Calculated properties

| Formula | Space group | Theory | Result |
|---|---|---|---|
| Sc5In2Al | I4/mmm, #139 | r²SCAN+D3(BJ)-ATM | cell volume (16 atoms) 349.2 Å³; volume per atom 21.83 Å³ |
| CoNi3In12 | Amm2, #38 | DFT (PBEsol) | cell volume 655.5 Å³; number of atoms in the cell 32 |
| Cs6Ta5SbSi6S30 | P1, #1 | HSEsol | cell volume 1247 Å³; number of atoms in the cell 48; volume per atom 25.97 Å³ |
| ordered W0.6Mo0.4 | Fmmm, #69 | EAM (force field) | cell volume 315.9 Å³; number of atoms in the cell 20 |